Computed values

At the DFT-r2SCAN level, Rh₄Zn₃Al intermetallic (space group P4/mmm) shows a cell volume (8 atoms) of 106.0 Å³ and a volume per atom of 13.25 Å³.